* cubic perovskite RbMgF3 in Pm-3m: PET-OMat-S+D3(BJ) (machine-learned potential) unit cell volume (Z = 1) 68.45 Å³
* Li2Au2Sn in R-3m: GGA-PBEsol unit cell volume (hexagonal axes) 255.9 Å³, number of atoms in the cell 15, volume per atom 17.06 Å³